Calculated properties

| Compound | Symmetry | Method | Remark | Result |
|---|---|---|---|---|
| AgHg2GaSe4 | I-42m | r2SCAN+rVV10 | the crystal is unstable | energy released on O2 uptake 4.91 eV per molecule |
| SnSiTe3 | P-31m | r2SCAN+rVV10 | - | energy released on O2 uptake 8.79 eV per molecule; O2 uptake by weight in the first reaction step 6.0 % |